Simulation summary

DFT-r2SCAN run on Cs5Au2Po (space group I4/mcm) finished: formation energy = -0.61 eV/atom
DFT-r2SCAN run on Li2CrPoO6 (space group R3) finished: calculated band gap = 1.65 eV